compound  symmetry  system  functional  result
V5Mo  P-3m1  +2.4% biaxial strain in the (0001) plane  optB88-vdW  lowest zone-center optical phonon frequency (negative if imaginary) 152.4 cm^-1
SrCuO2  Cmcm  at 5 GPa  r2SCAN  lowest zone-center optical phonon frequency (negative if imaginary) 75.93 cm^-1
MgZnCd5Te7  Cm  at 3 GPa  PBEsol  lowest zone-center optical phonon frequency (negative if imaginary) 20.46 cm^-1
AgAlSe2  P3m1  +1.5% uniaxial strain along [1-100]  PBEsol  lowest zone-center optical phonon frequency (negative if imaginary) 50.79 cm^-1
ordered Sn0.5Ge0.5S0.75Se0.25  Cm  -1% biaxial strain in the (001) plane  PET-OMat-S (machine-learned potential)  lowest zone-center optical phonon frequency (negative if imaginary) 57.94 cm^-1
Hf2PtS4Se2  C2/m  -  r2SCAN+D3(BJ)  lowest zone-center optical phonon frequency (negative if imaginary) 39.18 cm^-1
RbMgCuSe2  Cmme  -  MACE-MPA-0 (machine-learned potential)  lowest zone-center optical phonon frequency (negative if imaginary) -45.01 cm^-1
Ge3Si11  I-4m2  -  r2SCAN  lowest zone-center optical phonon frequency (negative if imaginary) 73.33 cm^-1; direction-averaged lattice contribution to the thermal conductivity at 300 K 53.35 W/m-K; lattice contribution to the thermal conductivity normal to the c axis at 300 K 65.89 W/m-K; average lattice thermal conductivity of the isotopically pure crystal at 300 K 59.97 W/m-K